{"formula": "TiLi", "sg": "Pm-3m, #221", "xc": "DFT (PBEsol)", "cell volume (Z = 1) [Å³]": 30.93}
{"formula": "HfZrN2O", "sg": "I4mm", "xc": "DFT (PBEsol)", "volume of the unit cell (10 atoms) [Å³]": 173.2, "volume per atom [Å³]": 17.32}
{"formula": "Li4HgP2", "sg": "R-3m, #166", "xc": "MACE-MPA-0 (machine-learned potential)", "unit cell volume (hexagonal axes, Z = 3) [Å³]": 404.0}
{"formula": "ordered Rb1.5K0.5Se", "sg": "P-4m2, #115", "xc": "DFT (PBEsol)", "conventional cell volume (6 atoms) [Å³]": 244.6}
{"formula": "CaGa4", "sg": "I4/mmm, #139", "xc": "r2SCAN meta-GGA", "conventional cell volume (Z = 2) [Å³]": 198.4, "volume per atom [Å³]": 19.84}
{"formula": "YGe2TaO8", "sg": "I-4m2, #119", "xc": "DFT (PBEsol)", "conventional cell volume (Z = 2) [Å³]": 284.1}
{"formula": "GaMo4Se8", "sg": "F-43m, #216", "xc": "r2SCAN meta-GGA", "unit cell volume [Å³]": 1077, "number of formula units Z": 4}
{"formula": "La2Au2Cu3Pt", "sg": "Cm", "xc": "PET-MAD-S 1.6 (machine-learned potential)", "volume of the conventional unit cell (16 atoms) [Å³]": 314.9}